DFT results

We ran r²SCAN+rVV10 shifted to the HSE06 gap on NaTlBa2Br6 (R3, no. 146) and found that its refractive index at long wavelengths is 1.79, its electronic permittivity is 3.19, its refractive index at 589 nm is 1.83, its birefringence at long wavelengths is 0.025, its birefringence at 589 nm is 0.027 and its Abbe number is 26. When barium magnesium diphosphate (P21/c, no. 14) is calculated with r²SCAN shifted to the HSE06 gap, the refractive index at long wavelengths is 1.61, the electronic permittivity is 2.60, the refractive index at 589 nm is 1.62, the birefringence at long wavelengths is 0.014, the birefringence at 589 nm is 0.015 and the Abbe number is 80. We ran r²SCAN+U shifted to the HSE06 gap on CoInF5 (C2/c, no. 15) and found that its refractive index at long wavelengths is 1.51, its electronic permittivity is 2.29, its refractive index at 589 nm is 1.53, its birefringence at long wavelengths is 0.018, its birefringence at 589 nm is 0.021 and its Abbe number is 55. We ran r²SCAN shifted to the HSE06 gap on MgMnZrS4 (Imma, no. 74) and found that its refractive index at long wavelengths is 2.56, its electronic permittivity is 6.57, its refractive index at 589 nm is 3.03, its birefringence at long wavelengths is 0.135, its birefringence at 589 nm is 0.461 and its onset of direct absorption at 1 per μm is 2.09 eV.